Simulation summary

r2SCAN gives AgCNH2S2 (I-42d) a distance to the next valence band of 0.00 eV. BEEF-vdW predicts that Ba2GeO4 (#139) has a volume of 15.5 Å³/atom. r²SCAN+rVV10 predicts that Ca4P2Se (Fd-3m) has a mean Bader basin volume (Ca) of 16.3 Å³, a mean Bader basin volume (P) of 46.3 Å³ and a mean Bader basin volume (Se) of 58.4 Å³. r²SCAN+D3(BJ) gives Ca2AlTaO6 (#225) a volume of 11.2 Å³/atom. HSE06 gives ordered Sn0.5Ge0.5O2 (#113) a computed band gap of 2.99 eV. r2SCAN predicts that Y8Se3S4 (#12) has an interband ε2 (3 eV) of 3.8 and an interband ε2 (5 eV) of 4.2. LDA predicts that a Cu dopant on a Si site in pyrite-type SiN2 (1 of 8 replaced) has a net spin moment of the cell of 1 μB and a largest spin moment on one atom of 0.386 μB. r²SCAN and HSE06 predicts that ZnMnCr4Se8 (#216) has a static dielectric constant of 11.0. r2SCAN predicts that SnSb (Pmma) (3 + 3 superlattice) (remark: doubtful: the k-mesh, or the interpolation on it, may be too coarse) has a lattice constant a of 5.961 Å, a lattice constant b of 18.07 Å and a lattice constant c of 3.162 Å. r²SCAN+rVV10 and r²SCAN predicts that AsPO4 (#62) has a strongest infrared line of 904 cm-1, a strongest infrared line's intensity of 1560 km/mol, a total infrared intensity of 5231 km/mol and a highest polar longitudinal frequency of 1268 cm-1. HSE06 + spin-orbit coupling predicts that Ge3Se2S (#12) has a undoped conductivity over relaxation time (third, 300 K) of 0.038 ×10¹⁸ per Ω m s, a undoped conductivity over relaxation time (third, 600 K) of 0.68 ×10¹⁸ per Ω m s and a undoped conductivity over relaxation time (third, 900 K) of 2.5 ×10¹⁸ per Ω m s. r2SCAN predicts that LaBiCu2O2Se2 (#99) has a shear modulus of 28.4 GPa, a Young's modulus of 76.4 GPa, a Poisson ratio of 0.34, a density of 7.78 g/cm³, a hydrostatic bulk modulus of 79.7 GPa and a universal anisotropy index of 1.3.